barium vanadium sulfide in Cmc2_1, no. 36 by r2SCAN -> attenuation length at a wavelength of 30.4 nm from time-dependent DFT 86.2 nm, attenuation length at a wavelength of 58.4 nm from time-dependent DFT 7.2 nm, TDDFT reflectance at 30.4 nm 0.30 %, TDDFT reflectance at 58.4 nm 20.0 %